cadmium zinc selenide (CdZn$_{3}$Se$_{4}$) (P$\bar{4}$3m) by r2SCAN-L -> conventional cell volume 195.0 Å³, number of formula units Z 1, volume per atom 24.37 Å³
LiBaF3 (Pm-3m) by B3LYP -> unit-cell volume 65.60 Å³, number of formula units Z 1
Ta2PdSe2S4 (C2/m) by r2SCAN+rVV10 -> volume of the conventional unit cell (18 atoms) 373.1 Å³, volume per atom 20.73 Å³
Y3Mg11 (Immm) by r2SCAN -> unit cell volume 709.8 Å³, number of formula units Z 2
silver lead selenide (Ag$_{2}$Pb$_{2}$Se$_{3}$) (C2/m) by PET-OMat-S (machine-learned potential) -> cell volume V (Z = 2) 405.3 Å³
zirconium carbide (Zr$_{4}$C$_{3}$) (I4$_{1}$32) by r2SCAN -> volume of the unit cell 841.7 Å³, number of atoms in the cell 56
hafnium zirconium lead oxide (Hf$_{2}$ZrPbO$_{8}$) (P$\bar{4}$2m) by PBEsol -> cell volume 135.7 Å³, number of formula units Z 1
BeCd$_{3}$S$_{2}$Se$_{2}$ (R3m) by PET-OMAD-S (machine-learned potential) -> unit cell volume (hexagonal axes) 565.0 Å³, number of atoms in the cell 24, volume per atom 23.54 Å³
ReAu$_{11}$Bi$_{6}$Sb$_{12}$Te$_{6}$ (P$\bar{3}$) by r2SCAN -> cell volume 952.2 Å³, number of atoms in the cell 36
indium gallium telluride (In$_{2}$GaTe$_{3}$) (I4/mmm) by r2SCAN -> unit cell volume 345.2 Å³, number of atoms in the cell 12, volume per atom 28.76 Å³
tin ruthenium oxide (Sn$_{7}$RuO$_{16}$) (R$\bar{3}$) by r2SCANh -> volume of the unit cell (hexagonal axes) 776.2 Å³, number of atoms in the cell 72, volume per atom 10.78 Å³
pyrite-type ruthenium ditelluride by PBE -> cell volume V 270.2 Å³, number of atoms in the cell 12
GaAs (gallium monoarsenide) (P6$_{3}$/mmc) by PBEsol -> conventional cell volume (Z = 2) 75.90 Å³, volume per atom 18.97 Å³
lutetium scandium silicide (Lu$_{2}$Sc$_{2}$Si$_{3}$) (P$\bar{6}$m2) by PBE (remark: doubtful: the cell isn't fully relaxed) -> cell volume 176.0 Å³, number of formula units Z 1
CSi3 (Pmmn) by GFN1-xTB (tight binding) -> cell volume V (Z = 2) 128.5 Å³
Mn3Rh2Pt (P-3m1) by PET-OMat-S (machine-learned potential) -> unit cell volume 173.2 Å³, number of atoms in the cell 12